Computed values

- monoclinic Pb2S3Sn in P2_1/m, monoclinic: LDA unit cell volume (Z = 2) 293.1 Å³
- tetragonal Rh2SnU in I4/mmm, tetragonal: r2SCAN unit cell volume (Z = 2) 149.8 Å³
- Suzuki-type Li6MgBr8 in Fm-3m: r2SCAN unit cell volume 1324 Å³, number of formula units Z 4
- Lu2CCl2 in R-3m: PET-MAD-S 1.6+D3(BJ) (machine-learned potential) unit cell volume (hexagonal axes, Z = 3) 300.4 Å³, volume per atom 20.03 Å³
- monoclinic BrCl2Tl in Cm, monoclinic: rev-vdW-DF2 unit cell volume (Z = 4) 485.4 Å³
- rhombohedral Cu3S3SeV in R3m, rhombohedral: MACE-MPA-0 (machine-learned potential) unit cell volume (hexagonal axes) 494.9 Å³, number of formula units Z 3, volume per atom 20.62 Å³
- L1₁-ordered CuPt: revPBE unit cell volume (hexagonal axes) 85.50 Å³, number of atoms in the cell 6
- rhombohedral AsBrNNa in R3m, rhombohedral: r2SCAN unit cell volume (hexagonal axes) 206.5 Å³, number of formula units Z 3
- tetragonal GeRu4SnTaY in P4/mmm, tetragonal: r2SCAN unit cell volume 128.6 Å³, number of atoms in the cell 8
- Y4PSbBi2 in P2/m: PET-MAD-S 1.6 (machine-learned potential) unit cell volume 230.2 Å³, number of formula units Z 1, volume per atom 28.78 Å³
- orthorhombic Ni5V in Cmmm, orthorhombic: HISS unit cell volume (12 atoms) 126.2 Å³
- tetragonal Sc2TiZn3 in P4/mmm, tetragonal: PBEsol unit cell volume (6 atoms) 101.4 Å³
- trigonal AsHKNa in P3m1, trigonal: r2SCAN unit cell volume 98.73 Å³, number of atoms in the cell 4, volume per atom 24.68 Å³
- orthorhombic FeNiPt in Cmcm, orthorhombic: r2SCAN unit cell volume (Z = 4) 154.0 Å³
- cubic CdNY3 in Pm-3m, cubic: HSEsol unit cell volume 109.4 Å³, number of formula units Z 1, volume per atom 21.87 Å³
- BaRhO6I in P312: HSE06 (remark: doubtful: two programs disagree under PBEsol) unit cell volume 135.9 Å³, number of atoms in the cell 9